## MoReSe<sub>4</sub>, sheet, uniaxially strained by -0.5% along a shortest lattice vector
WC results
vacuum work function: 4.58 eV

## Ti5NbO12 (C2/m), (11-1) surface, ending in 3 O over 3 Ti
r2SCAN meta-GGA results
vacuum work function: 5.28 eV

## C54 TiSi2 (Fddd), (011) surface
r2SCAN meta-GGA results
vacuum work function: 4.95 eV
measured: TiSi2 (Fddd): work function 4.1 eV

## Ta2NbOs (Fm-3m), (331) surface
r2SCAN meta-GGA results
vacuum work function: 4.12 eV